r2SCAN+rVV10 predicts that AlSe6Sn4 (P1) has an Al–Se nearest-neighbor distance of 2.35 angstrom and a Sn–Se nearest-neighbor distance of 2.53 angstrom.